Simulation summary

tetragonal InCuGe2P4 (space group I-4, No. 82) by r²SCAN => density 4.51 g/cm³, energy above competing phases 2 meV/atom, cohesive energy 3.65 eV/atom